Task: estimate the MS2 result for rhombohedral CsO₃Cl (R3m).
Answer: harmonic average of the effective mass of holes over crystal directions 3.417 m_0

Q: What does DFT (PBE) give for K3LiBr4 (Pm-3m)?
A: The harmonic average of the effective mass of holes over crystal directions is 1.320 m_0, the Hill shear modulus is 8.27 GPa, the polycrystalline Young's modulus (Hill) is 20.96 GPa, the frequency of the highest optical mode at Γ in the computed cell is 135.8 cm-1, the νH is 0.267 and the vL (polycrystal) is 3.124 km s⁻¹.